Calculated properties

AlB2-type titanium diboride (space group P6/mmm), -1.2% uniaxial strain parallel to [1-100] by GGA-PBEsol → average lateral strain 0.174 %
anti-La2O3-type Mg3Sb2, +1% uniaxial strain parallel to [11-20] by r²SCAN → average lateral strain -0.311 %
tetragonal B2NP (space group P-4m2), -0.5% uniaxial strain parallel to [001] by r²SCAN → average lateral strain 0.100 %
hexagonal ReB2 (space group P63/mmc), -0.5% uniaxial strain along [0001] by GGA-PBEsol → average lateral strain 0.073 %